{"compound": "trigonal BiIrLaO6", "space_group": "P312, trigonal", "method": "GGA-PBEsol", "lowest optical phonon at the zone centre (negative if imaginary) [cm⁻¹]": 68.52}
{"compound": "hexagonal MgBa5", "space_group": "P-62m, hexagonal", "method": "HISS", "lowest optical phonon at the zone centre (negative if imaginary) [cm⁻¹]": 28.30}
{"compound": "tetragonal AuMoV2", "space_group": "P4/nmm, tetragonal", "method": "GGA-PBEsol", "lowest optical phonon at the zone centre (negative if imaginary) [cm⁻¹]": 61.36, "resistivity from phonons at 300 K (in the basal plane) [μΩ cm]": 25.57, "resistivity from phonons at 300 K (along c) [μΩ cm]": 23.15, "electron-phonon coupling constant λ": 0.315, "electrons' mean free path at 300 K [nm]": 7.643}
{"compound": "cubic NaK2Sb", "space_group": "F-43m, cubic", "method": "GGA-PBEsol", "lowest optical phonon at the zone centre (negative if imaginary) [cm⁻¹]": 76.67, "birefringence (extraordinary less ordinary index)": 0.000}
{"compound": "Ag2Ga2GeO6", "space_group": "C2/m", "system": "at 9 GPa", "method": "HSE", "lowest optical phonon at the zone centre (negative if imaginary) [cm⁻¹]": 39.55}
{"compound": "tetragonal Li6S2Se", "space_group": "I4/mmm, tetragonal", "method": "GGA-PBEsol", "lowest optical phonon at the zone centre (negative if imaginary) [cm⁻¹]": 117.3}
{"compound": "orthorhombic SnGaAg2Sr", "space_group": "Imm2, orthorhombic", "method": "HSE", "lowest optical phonon at the zone centre (negative if imaginary) [cm⁻¹]": 55.35}
{"compound": "monoclinic ZnSn2PbS4", "space_group": "Cm, monoclinic", "system": "-1.5% biaxial strain parallel to (100)", "method": "GGA-PBEsol", "lowest optical phonon at the zone centre (negative if imaginary) [cm⁻¹]": 49.66}
{"compound": "orthorhombic ZnPbCd2STe3", "space_group": "Amm2, orthorhombic", "system": "lattice fixed to that of Cd2HgZnSTe3", "method": "GGA-PBEsol", "lowest optical phonon at the zone centre (negative if imaginary) [cm⁻¹]": -30.37}
{"compound": "tetragonal Sn3RhCa", "space_group": "I4mm, tetragonal", "method": "GGA-PBEsol", "lowest optical phonon at the zone centre (negative if imaginary) [cm⁻¹]": 52.44, "resistivity from phonons at 300 K (in the basal plane) [μΩ cm]": 42.33, "resistivity from phonons at 300 K (along c) [μΩ cm]": 26.51, "electron-phonon coupling constant λ": 0.496, "electrons' mean free path at 300 K [nm]": 6.468}
{"compound": "YCoH6", "space_group": "R-3m", "method": "HSE", "lowest optical phonon at the zone centre (negative if imaginary) [cm⁻¹]": 92.63}
{"compound": "1T-NbTe2", "space_group": "P-3m1", "system": "+0.75% uniaxial strain along [11-20]", "method": "rVV10", "lowest optical phonon at the zone centre (negative if imaginary) [cm⁻¹]": 103.3}